Simulation summary

According to r²SCAN, BiTm₆O₁₂ (R3̄) has an E_above_hull of 15 meV per atom, a D(E_F) of 0.42 per eV per atom, a band value of the electronic specific heat coefficient of 18.6 mJ/(mol K²), a density of 9.36 g/cc, a net non-4f magnetic moment of 1 μB per formula unit and a formation energy E_f calculated with spin–orbit coupling (SOC) of -3.317 eV/atom. According to r²SCAN, NbTi₅C₆ (C2/m) has an E_above_hull of 0.0 meV per atom, a cohesive energy of 7.24 eV/atom, a D(E_F) of 0.19 per eV per atom, a band value of the electronic specific heat coefficient of 5.4 mJ/(mol K²) and a density of 5.42 g/cc. According to r²SCAN, RuMo₅V₆ (Immm) has an E_above_hull of 0.0 meV per atom, a cohesive energy of 5.41 eV/atom, a D(E_F) of 0.55 per eV per atom, a band value of the electronic specific heat coefficient of 15.5 mJ/(mol K²) and a density of 8.69 g/cc. According to r²SCAN, AgHfSc₂N (P4/mmm) has an E_above_hull of 68 meV per atom, a cohesive energy of 5.34 eV/atom, a D(E_F) of 0.70 per eV per atom, a band value of the electronic specific heat coefficient of 8.20 mJ/(mol K²), a density of 7.58 g/cc and a formation energy E_f calculated with spin–orbit coupling (SOC) of -0.926 eV/atom. At the r²SCAN level, AgPtPd₂Ca₄ (R3̄m) shows an E_above_hull of 30 meV per atom, a cohesive energy of 3.79 eV/atom, a D(E_F) of 0.23 per eV per atom, a band value of the electronic specific heat coefficient of 4.32 mJ/(mol K²), a density of 6.34 g/cc and a formation energy E_f calculated with spin–orbit coupling (SOC) of -0.639 eV/atom. At the r2SCAN+rVV10 level, PaUSb4 (P4mm) shows an E_above_hull of 0.0 meV per atom, a cohesive energy of 4.59 eV/atom, a D(E_F) of 0.69 per eV per atom, a band value of the electronic specific heat coefficient of 9.78 mJ/(mol K²), a density of 9.68 g/cc and a formation energy E_f calculated with spin–orbit coupling (SOC) of -0.602 eV/atom. At the r²SCAN level, Y2Ni4AsP3 (P-4m2) shows an E_above_hull of 79 meV per atom, a cohesive energy of 4.98 eV/atom, a D(E_F) of 0.34 per eV per atom, a band value of the electronic specific heat coefficient of 8.0 mJ/(mol K²) and a density of 6.61 g/cc. According to r2SCAN+rVV10, Bi₄AuRh₃Sr₂ (P4̄m2) has an E_above_hull of 92 meV per atom, a cohesive energy of 3.98 eV/atom, a D(E_F) of 0.59 per eV per atom, a band value of the electronic specific heat coefficient of 14.0 mJ/(mol K²), a density of 10.22 g/cc and a formation energy E_f calculated with spin–orbit coupling (SOC) of -0.395 eV/atom.